W4MoC4 (space group I4/m, no. 87)
functional: PET-MAD-S 1.6 (machine-learned potential)
lowest optical phonon at the zone centre (negative if imaginary): 93.63 cm⁻¹

BaCaCuAg (space group Amm2)
functional: PET-OMAD-S (machine-learned potential)
lowest optical phonon at the zone centre (negative if imaginary): 78.47 cm⁻¹

pyrite-type SiO2, under 1.5 GPa
functional: hybrid DFT (HSE06)
lowest optical phonon at the zone centre (negative if imaginary): 345.2 cm⁻¹

RbNaCdSnCl6 (space group R3, no. 146)
functional: DFT-PBEsol
lowest optical phonon at the zone centre (negative if imaginary): 15.85 cm⁻¹
mean electronic relative permittivity: 3.748
long-wavelength refractive index (mean over directions): 1.936
birefringence (extraordinary less ordinary index): -0.050

RbPtO6Cl (space group P312, no. 149)
functional: DFT (r2SCAN)
lowest optical phonon at the zone centre (negative if imaginary): 66.92 cm⁻¹
mean electronic relative permittivity: 4.237
long-wavelength refractive index (mean over directions): 2.058
birefringence (extraordinary less ordinary index): -0.671

Zr2InN MAX phase
functional: PET-OMat-S (machine-learned potential)
lowest optical phonon at the zone centre (negative if imaginary): 58.96 cm⁻¹

Cu2HgO4 (space group I41/amd, no. 141)
functional: DFT-PBEsol
lowest optical phonon at the zone centre (negative if imaginary): 16.20 cm⁻¹

Cu2In2S3Te (space group C2, no. 5)
functional: PET-MAD-S 1.6+D3(BJ) (machine-learned potential)
lowest optical phonon at the zone centre (negative if imaginary): 59.91 cm⁻¹

TiVAlN (space group P-6m2, no. 187)
functional: DFT-PBEsol
lowest optical phonon at the zone centre (negative if imaginary): 105.4 cm⁻¹
resistivity from phonons at 300 K (in the basal plane): 27.80 μΩ cm
resistivity from phonons at 300 K (along c): 82.98 μΩ cm
electron-phonon coupling constant λ: 0.372
electrons' mean free path at 300 K: 4.107 nm

BaLaTe2 (space group R-3m), +2% biaxial strain in the (0001) plane
functional: DFT-PBEsol
lowest optical phonon at the zone centre (negative if imaginary): 85.70 cm⁻¹

PbSi4C5 (space group Imm2, no. 44)
functional: PET-OMat-S (machine-learned potential)
lowest optical phonon at the zone centre (negative if imaginary): 128.0 cm⁻¹
mean lattice thermal conductivity at 300 K: 89.22 W/(m K)
mean lattice thermal conductivity at 300 K with a single isotope of each element: 95.61 W/(m K)

Ga3AlN3Sb (space group Cm, no. 8), +2.4% equibiaxial strain in (001), other strain components zero
functional: DFT-PBEsol
lowest optical phonon at the zone centre (negative if imaginary): 104.7 cm⁻¹

Fe8B3C (space group P422, no. 89)
functional: DFT-PBEsol
lowest optical phonon at the zone centre (negative if imaginary): -134.4 cm⁻¹

Sr2TiGeO6 (space group Fm-3m, no. 225)
functional: PET-OMat-S (machine-learned potential)
lowest optical phonon at the zone centre (negative if imaginary): 48.50 cm⁻¹
mean lattice thermal conductivity at 300 K: 6.603 W/(m K)
mean lattice thermal conductivity at 300 K with a single isotope of each element: 6.638 W/(m K)

TiV2MoO6 (space group R3), -2.4% biaxial strain in the (11-20) plane
functional: PET-OMat-S (machine-learned potential)
lowest optical phonon at the zone centre (negative if imaginary): 197.3 cm⁻¹

LaAgO3 (space group R-3c, no. 167), lattice fixed to that of LaCuO3
functional: SevenNet-l3i5 (machine-learned potential)
lowest optical phonon at the zone centre (negative if imaginary): -123.3 cm⁻¹

TaPt2 (space group Immm, no. 71), under 12 GPa
functional: hybrid DFT (HSE06)
lowest optical phonon at the zone centre (negative if imaginary): 120.3 cm⁻¹

CdPbS2 (space group P4/mmm, no. 123)
functional: HSEsol
lowest optical phonon at the zone centre (negative if imaginary): 21.64 cm⁻¹

W3Nb (space group Pmm2)
functional: hybrid DFT (HSE06)
lowest optical phonon at the zone centre (negative if imaginary): 97.67 cm⁻¹

HfTaO4 (space group I41md, no. 109)
functional: DFT-PBEsol
lowest optical phonon at the zone centre (negative if imaginary): -66.84 cm⁻¹

PtAu3 (space group Pm-3m, no. 221), lattice fixed to that of PtPd3
functional: PET-MAD-S 1.6 (machine-learned potential)
lowest optical phonon at the zone centre (negative if imaginary): 137.4 cm⁻¹